DFT results

tetragonal PbTiO$_{3}$
functional: MS-B86bl
remark: doubtful: it relaxed to a cell whose proportions differ from the given one's by over 8%
unit cell volume (Z = 1): 69.34 Å³
volume per atom: 13.87 Å³

BSe (R-3m, no. 166)
functional: MACE-MPA-0+D3(BJ) (machine-learned potential)
remark: doubtful: it relaxed to a cell whose proportions differ from the given one's by over 8%
unit cell volume (hexagonal axes): 218.1 Å³
number of atoms in the cell: 12

CaPtH2 (P4/mmm)
functional: DFT-r2SCAN
unit cell volume (Z = 1): 47.92 Å³

La$_{2}$AlInO$_{6}$ (R-3, no. 148)
functional: SevenNet-0 (machine-learned potential)
unit cell volume (hexagonal axes): 383.9 Å³
number of formula units Z: 3
volume per atom: 12.80 Å³

SrCuAs$_{2}$ (Cmcm, no. 63)
functional: DFT-r2SCAN
unit cell volume (Z = 4): 338.7 Å³

Cd$_{2}$ScSbO$_{6}$ (R3, no. 146)
functional: DFT-HSE06
unit cell volume (hexagonal axes): 382.5 Å³
number of formula units Z: 3

SnTi$_{2}$Se$_{6}$ (P-31m, no. 162)
functional: r2SCAN+D3(BJ)
unit cell volume: 211.0 Å³
number of atoms in the cell: 9

TaW (Pm-3m, no. 221)
functional: DFT (LDA)
unit cell volume (2 atoms): 32.28 Å³

MgZrF6 (P4/mmm)
functional: PBE0
unit cell volume (Z = 1): 134.6 Å³

α-NaAlO$_{2}$
functional: r2SCAN+rVV10
unit cell volume (hexagonal axes): 111.8 Å³
number of atoms in the cell: 12
volume per atom: 9.320 Å³

YAu2Al2 (I4/mmm)
functional: PET-MAD-S 1.6 (machine-learned potential)
unit cell volume (10 atoms): 196.3 Å³
volume per atom: 19.63 Å³

GaIn$_{3}$O$_{6}$ (R3, no. 146)
functional: SevenNet-l3i5 (machine-learned potential)
unit cell volume (hexagonal axes): 372.0 Å³
number of formula units Z: 3

Fe4Co (R-3m)
functional: DFT-PBEsol
remark: doubtful
unit cell volume (hexagonal axes): 147.7 Å³
number of atoms in the cell: 15

ordered AlAs$_{0.25}$Sb$_{0.75}$ (R3m, no. 160)
functional: DFT-PBEsol
unit cell volume (hexagonal axes): 661.2 Å³
number of atoms in the cell: 24

Tl$_{5}$In$_{3}$Zr$_{2}$Te$_{8}$ (P1, no. 1)
functional: MACE-MPA-0 (machine-learned potential)
unit cell volume: 624.6 Å³
number of formula units Z: 1

Ag7MgBeAl7Te16 (P2)
functional: HSEsol
unit cell volume: 943.0 Å³
number of formula units Z: 1

YBiO$_{2}$Te (I4mm, no. 107)
functional: MACE-MPA-0 (machine-learned potential)
unit cell volume: 202.2 Å³
number of atoms in the cell: 10

ordered PbHg$_{2}$S$_{0.5}$Se$_{2.5}$ (P3m1, no. 156)
functional: DFT-PBEsol
unit cell volume: 372.2 Å³
number of atoms in the cell: 12
volume per atom: 31.02 Å³

NiTi$_{5}$P$_{2}$S$_{4}$ (Pmma, no. 51)
functional: DFT-r2SCAN
unit cell volume: 379.9 Å³
number of formula units Z: 2
volume per atom: 15.83 Å³

Li$_{3}$UO$_{4}$ (Pm-3m, no. 221)
functional: r2SCAN+U
unit cell volume (Z = 1): 80.64 Å³

CrFeIr$_{2}$ (I-4m2, no. 119)
functional: DFT-HSE06
unit cell volume: 110.6 Å³
number of formula units Z: 2
volume per atom: 13.82 Å³

Cs2AgInCl6 double perovskite
functional: r2SCAN0
unit cell volume: 1158 Å³
number of formula units Z: 4
volume per atom: 28.95 Å³

SrSnO3 (R-3c)
functional: DFT (LDA)
unit cell volume (hexagonal axes, Z = 6): 390.0 Å³

double perovskite LiSr2ReO6 (Fm-3m)
functional: DFT-PBEsol
unit cell volume: 476.1 Å³
number of atoms in the cell: 40